[hybrid DFT (HSE06)] Cu4 Na1 P2 Rb1 (R3m): unit-cell volume (hexagonal axes) = 601.0 Å³, number of formula units Z = 3
[DFT (r2SCAN)] Ge2 Pd3 Pt2 Sn3 (P3m1): unit-cell volume = 201.3 Å³, number of atoms in the cell = 10